At the r2SCAN level, ScTiAg2 in Pmma (remark: doubtful: it includes the strain energy of another functional's geometry) shows a formation energy of -0.1 eV per atom.